At the optB88-vdW level, Sr2CdSb2 [Cmc2_1] shows a volume of the unit cell of 690.5 Å³, a number of formula units Z of 4 and a volume per atom of 34.52 Å³.